Computed values

r2SCAN meta-GGA run on NaHgAsO₄ (#63) finished: reaction energy for O₂ evolution = 1.85 eV per molecule, mass of O₂ liberated in step 1 per unit mass of starting material = 2.2 %